Simulation summary

In [Pm-3m] by DFT (PBE) -> unit-cell volume 28.76 Å³, number of atoms in the cell 1
SrCa3N [P21/c] by r2SCAN+rVV10 -> volume of the unit cell 638.8 Å³, number of formula units Z 4